Simulation summary

Compound	Symmetry	Method	Remark	top zone-centre optical mode [cm-1]
cubic CdZrF6	Fm-3m	r2SCAN meta-GGA	has imaginary modes; without LO-TO splitting	645
orthorhombic GaAlBSb3	Imm2	PBEsol+D3(BJ)-ATM	without LO-TO splitting	502